Crystal; Method; Remark; Result
P63/mmc Ta3AlC2(0001) on R-3c AlF3(0001); r2SCAN+rVV10; this method failed a lab check: work of separation; ideal work of separation 2.05 J/m2
β-ThCl4(101) grown on mullite-type Bi2Al4O9(100), fit 2; r2SCAN+rVV10; -; "ideal work of separation 0.140 J/m2; d_min (film–substrate) 3.34 angstrom; interface dipole potential 0.0583 eV"
orthorhombic Ca2Ge(001) grown on orthorhombic CdP2(100); r2SCAN+rVV10; -; "ideal work of separation 1.12 J/m2; d_min (film–substrate) 2.46 angstrom; interface dipole potential -1.24 eV"
cubic HfN(100) grown on rhombohedral RbTbS2(10-11); r2SCAN+rVV10; this method failed a lab check: work of separation; ideal work of separation 0.57 J/m2